DFT results

| Crystal | Space group | System | Functional | Remark | Result |
|---|---|---|---|---|---|
| CsPmCdTe3 | Cmcm | - | HSE06 | 4f levels left out | computed minimum vertical gap between the valence and conduction bands 2.22 eV; computed band gap in the presence of spin-orbit coupling 1.91 eV; computed direct band gap with SOC 1.98 eV |
| junction between In0.875Al0.125As and In0.1875Ga0.8125As0.5625Sb0.4375 grown on InP(001) | - | - | HSE06 + spin-orbit coupling | - | conduction band offset (In0.1875Ga0.8125As0.5625Sb0.4375 relative to In0.875Al0.125As) 0.333 eV; valence band offset (In0.875Al0.125As relative to In0.1875Ga0.8125As0.5625Sb0.4375) -0.357 eV; computed energy gap of In0.875Al0.125As 0.600 eV; computed energy gap of In0.1875Ga0.8125As0.5625Sb0.4375 0.576 eV |
| Ba3F16Mg4Sr | #8 | - | r2SCAN | - | frequency of the highest phonon mode 577 1/cm; highest longitudinal-optic mode frequency at the Brillouin zone centre 577 1/cm; DOS-weighted average phonon frequency ωav 256 1/cm; TD derived from the average phonon frequency 491 K; maximum phonon gap width Δω_max 0 1/cm; E_ZPE 47.6 meV per atom |
| GaInMgSe4 | #82 | at 300 K | r2SCAN+rVV10 | - | a-axis lattice thermal conductivity 5.0 W/(m·K); κL along b 5.0 W/(m·K); c-axis lattice thermal conductivity 5.8 W/(m·K) |
| quartz-type boron arsenate | - | O-site N, site 6c at 0.13 0.72 0.29, in the growth that favours it most | r2SCAN with HSE06 band edges | - | formation energy (EF = Eg/2) 4.23 eV |
| junction between Al0.8125Ga0.1875P0.75Sb0.25 and Al0.875Ga0.125As grown on GaAs(001) | - | - | HSE06 + spin-orbit coupling | - | conduction band offset (Al0.875Ga0.125As relative to Al0.8125Ga0.1875P0.75Sb0.25) 0.206 eV; valence band offset (Al0.8125Ga0.1875P0.75Sb0.25 relative to Al0.875Ga0.125As) 0.232 eV; computed energy gap of Al0.8125Ga0.1875P0.75Sb0.25 1.527 eV; computed energy gap of Al0.875Ga0.125As 1.965 eV |
| I4/mmm MoSi2(001) on a Pnma CaSnO3(001) substrate | - | - | r2SCAN+rVV10 | - | shortest distance across the interface 1.61 Å; potential step due to the interface dipole 0.798 eV |
| Al2Li2Se3Te | #5 | - | PBEsol | - | mean electronic dielectric constant ε∞ 5.479; n∞ (orientational average) 2.341 |
| Gd2O7V2 | #2 | - | r2SCAN+U | - | Weiss constant θ -0.58 K |
| Al3AuHf3NiPd | #174 | - | r2SCAN | - | average volume per atom 17.0 A^3/atom |
| Ca3MnO8Sr4 | #166 | - | r2SCAN+U | - | mean Bader basin volume V_Bader of Sr 16.1 Å³; mean Bader basin volume V_Bader of Ca 11.9 Å³; mean Bader basin volume V_Bader of Mn 12.0 Å³; mean Bader basin volume V_Bader of O 16.0 Å³ |
| B2FeMo | #38 | - | r2SCAN + spin-orbit coupling | - | MCA constant 0.59 MJ/m³; magneto-crystalline anisotropy energy E_MCA 0.14 meV per magnetic atom; anisotropy field Ba 2.0 T; magnetic hardness parameter √(K/(μ₀M_s²)) 1.15; upper bound on (BH)_max 110 kJ/m³; spin magnetization 0.74 T |
| TiPtGe | P4/nmm | +0.75% biaxial strain in the (001) plane | PET-OMAD-S (machine-learned potential) | - | strain energy Es 0.971 meV per atom; ⟨σ∥⟩ (tension positive) 1.173 GPa |
| FeMo2O8Tl | #62 | - | HSE06, on the structure from r2SCAN+U | - | high-frequency dielectric constant 3.93 |
| NaRa3RuO6 | R-3c | - | r2SCAN | - | convex hull distance ΔE_hull 0.0 meV per atom; cohesive energy per atom 4.85 eV per atom; crystal density 7.92 g/cm^3; spin-orbit-corrected formation energy per atom -2.236 eV per atom |
| TiNbC2 | R-3m | (10-14) surface | r2SCAN | - | surface energy 1.61 J/m^2 |